DFT results

Task: estimate the DFT-HSE06 result for a sulfur-for-fluorine substitution in Sr3B6O11F2 (P2_1) (Wyck. 2a, frac. coords. 0.37 0.92 0.39).
Answer: (3+/2+) charge transition level above the VBM 0.77 eV, (3+/2+) charge transition level below the CBM 6.47 eV, (2+/+) charge transition level above the VBM 0.84 eV, (2+/+) charge transition level below the CBM 6.40 eV, (+/0) charge transition level above the VBM 2.52 eV and (+/0) charge transition level below the CBM 4.72 eV

Q: What does DFT-r2SCAN give for Ba6HfO8 (Fm-3m)?
A: The linear pressure coefficient of Eg is 22.6 meV/GPa, the calculated V(dE_g/dV) is -1.82 eV, the calculated direct band gap deformation potential ∂Eg,dir/∂ln V is -1.82 eV and the bulk modulus under hydrostatic loading is 80.6 GPa.

Task: estimate the r²SCAN+rVV10 result for CdTlSb (Pnma).
Answer: ε2 at 0.5 eV excluding the intraband (Drude) term 0.79, ε2 at 0.75 eV excluding the intraband (Drude) term 7.5, ε2 at 1 eV excluding the intraband (Drude) term 20, ε2 at 1.25 eV excluding the intraband (Drude) term 37, ε2 at 1.5 eV excluding the intraband (Drude) term 33 and ε2 at 2 eV excluding the intraband (Drude) term 32

Task: estimate the DFT-r2SCAN result for TbPd2Si2 (I4/mmm) (remark: metallic, and in good metals electrons carry most of the heat).
Answer: Pugh's ductility index (B/G) 2.38, compressional wave velocity 5.16 km s⁻¹, transverse sound velocity 2.68 km s⁻¹, mean acoustic wave velocity 3.00 km s⁻¹, ΘD 347 K and minimal lattice thermal conductivity (k_min) 0.89 W/(m K)

Q: What does DFT-r2SCAN give for Pd4Al3Ge (R3)?
A: The closest Pd–Ge contact distance is 2.55 Å and the closest Pd–Al contact distance is 2.57 Å.

Q: What does DFT-r2SCAN give for VMnRuGe (F-43m)?
A: The ε2 at 0.5 eV excluding the intraband (Drude) term is 0.22, the ε2 at 0.75 eV excluding the intraband (Drude) term is 0.37, the ε2 at 1 eV excluding the intraband (Drude) term is 2.8, the ε2 at 1.25 eV excluding the intraband (Drude) term is 14, the ε2 at 1.5 eV excluding the intraband (Drude) term is 38 and the ε2 at 2 eV excluding the intraband (Drude) term is 45.

Task: estimate the DFT-r2SCAN result for Li3BP2O8 (P-1).
Answer: modulus of elasticity in shear 36.6 GPa, E-modulus 93.6 GPa, ν 0.28, theoretical density 2.64 g/cc, bulk modulus under hydrostatic loading 65.3 GPa and elastic anisotropy (universal index) 2.0
Experimentally, it has a density of 2.637 g/cm³ (triclinic, X-ray density).

Q: What does r²SCAN+rVV10 give for PtZr6Cl15 (Im-3m)?
A: The volume is 25.0 A^3/atom.

Task: estimate the r²SCAN+rVV10 result for GeSi2As3 (C2/m).
Answer: electric field gradient Vzz at Ge -5.71 ×10²¹ V/m², germanium electric field gradient (EFG) asymmetry parameter 0.25, Ge quadrupolar coupling constant CQ (absolute value) 27.1 MHz and max. NQR freq. (Ge) 4.49 MHz

Task: estimate the DFT-HSE06 result for CuGaI2Br2 (P1).
Answer: calculated energy gap 3.15 eV

Q: What does DFT-HSE06 give for the complex formed by a carbon-for-silicon substitution and a silicon vacancy in beta-Si3N4 (remark: C_Si–v_Si(+2) can rearrange into a lower defect; the host may rearrange around C_Si–v_Si(+2); C_Si–v_Si can rearrange into a lower defect; v_Si can rearrange into a lower defect)?
A: The binding energy of the complex (Fermi energy at the valence band edge, positive = bound) is 2.90 eV.

Task: estimate the r²SCAN+rVV10 result for RbGdCdSe3 (Cmcm).
Answer: energy above hull (E_hull) 17 meV/atom, E_coh 3.99 eV atom⁻¹ and theoretical density 5.50 g/cc